PBEsol gives MnTiMoCo in P4mm a density of states within about 0.2 eV of the Fermi energy of 0.735 states/eV per atom, an average Fermi velocity of 2.777 10⁵ m/s, a spin polarization near EF of 5.39 %, a highest spin moment of any atom of 1.967 μB, a MCA energy (positive for easy-axis anisotropy) of -0.019 meV per atom and a magnetocrystalline anisotropy energy density (positive for an easy axis) of -0.233 MJ/m³.
optPBE-vdW predicts that SrCdSi in P6_3/mmc (constrained to the SrAgSi lattice) has a density of states within about 0.2 eV of the Fermi energy of 0.280 states/eV per atom.